GaAlSe3 [Cmc21]; rev-vdW-DF2; unit cell volume (20 atoms) 472.7 Å³
Bi2FeO5 [P1]; r2SCAN; conventional cell volume 689.3 Å³; number of formula units Z 6; volume per atom 14.36 Å³
BaSi6N8 [Imm2]; r²SCAN+rVV10; unit cell volume (Z = 2) 357.6 Å³
HgSb2 [P-3m1]; r²SCAN+D4; unit-cell volume (3 atoms) 111.8 Å³
monoclinic InSe; PBE+D3(BJ); unit cell volume 207.3 Å³; number of atoms in the cell 8
Nb₃Ni₄Sb₄ [P4̄3m, no. 215]; PBE; cell volume 212.7 Å³; number of atoms in the cell 11
Al₂PSb [P4̄m2, no. 115]; r2SCAN; unit cell volume 98.69 Å³; number of formula units Z 1
SrAg₂Se₂ [R3̄m, no. 166]; SevenNet-0 (machine-learned potential); conventional cell volume (hexagonal axes, Z = 3) 376.5 Å³; volume per atom 25.10 Å³
HfSn₃S₇Se [P3m1, no. 156]; r²SCAN+rVV10; unit cell volume 279.6 Å³; number of atoms in the cell 12
CaC₂ [I4/mmm, no. 139]; rev-vdW-DF2; volume of the conventional unit cell (6 atoms) 93.84 Å³
L10 PtCd; r2SCAN; unit cell volume 34.02 Å³; number of formula units Z 1; volume per atom 17.01 Å³
ThGeTe₄ [Cmc2₁, no. 36]; r²SCAN+rVV10; cell volume 809.3 Å³; number of atoms in the cell 24
BaIrGa [P4/nmm]; r2SCAN; unit-cell volume 149.0 Å³; number of formula units Z 2
Sr₃HfZr₂O₉ [P4/mmm, no. 123]; CHGNet 0.3.0 (machine-learned potential); unit cell volume 219.2 Å³; number of atoms in the cell 15; volume per atom 14.61 Å³
chalcopyrite CuAlS₂ [I4̄2d, no. 122]; PBEsol; unit-cell volume (16 atoms) 288.8 Å³
ScMnCo₄Al₂ [I4₁/amd, no. 141]; r2SCAN; unit cell volume 396.5 Å³; number of formula units Z 4
In₂AlGaP₃As [Cm, no. 8]; GFN1-xTB (tight binding); volume of the conventional unit cell 382.2 Å³; number of formula units Z 2
Sr₂SbI [R3̄m, no. 166]; r²SCAN+rVV10; unit cell volume (hexagonal axes) 471.5 Å³; number of atoms in the cell 12; volume per atom 39.29 Å³
CdSnO3 [C2/m]; PBEsol; unit cell volume (Z = 4) 272.3 Å³; volume per atom 13.62 Å³
C₃₂H₂₆F₁₀N₂O₄ [P1̄, no. 2]; r²SCAN+rVV10; volume of the conventional unit cell (74 atoms) 711.9 Å³
CsKAgInCl₆ [P4₂/mmc, no. 131]; PET-OMat-S (machine-learned potential); unit-cell volume 602.0 Å³; number of formula units Z 2
CsCuZrS₃ [Cmcm, no. 63]; HSE06; volume of the unit cell 580.6 Å³; number of formula units Z 4
Tl₂AsF₅ [I4mm, no. 107]; rSCAN; volume of the unit cell (16 atoms) 303.2 Å³; volume per atom 18.95 Å³
Ga₄As₃Sb [Pmm2, no. 25]; PBEsol; cell volume V 192.6 Å³; number of formula units Z 1
SiI₄ [Pa3̄, no. 205]; HSE06; unit cell volume (40 atoms) 2180 Å³; volume per atom 54.51 Å³
ZrNbCN [R3m, no. 160]; PET-OMat-S (machine-learned potential); cell volume (hexagonal axes, Z = 3) 142.5 Å³; volume per atom 11.88 Å³
KNaTlPO₄ [I4̄, no. 82]; r2SCAN; volume of the unit cell 253.8 Å³; number of atoms in the cell 16; volume per atom 15.86 Å³
MgTa₃B₈ [P6/mmm, no. 191]; r2SCAN; cell volume V 111.0 Å³; number of atoms in the cell 12
orthorhombic CuGeO₃; r²SCAN+U+rVV10; conventional cell volume (10 atoms) 116.4 Å³
V₇Mo [P4/mmm, no. 123]; PBEsol; unit cell volume (8 atoms) 105.7 Å³
Mg₃Si₂ [P4/mbm, no. 127]; PET-OMat-S (machine-learned potential); volume of the unit cell 192.0 Å³; number of atoms in the cell 10
CsRhSe₂ [R3m, no. 160]; PBEsol; unit cell volume (hexagonal axes) 296.7 Å³; number of atoms in the cell 12; volume per atom 24.72 Å³